CaV2O4 (space group P21/c) | r²SCAN+U | cell volume 296.5 Å³ | number of atoms in the cell 28